Formula; Symmetry; Theory; Remark; Total magnetic moment [μB/formula unit]
Cs2VBr4; I4/mmm; r2SCAN+U+rVV10; -; 0.00
NiGa₂Se₄; P1; DFT-r2SCAN; the magnetic order is undecided; 0.00